Computed values

Compound  Symmetry  Functional  Spin-spiral rotation angle per unit length (generalized Bloch theorem) [° per nm]
Ga2In2FeZnO7N  P3m1, #156  LDA+U  724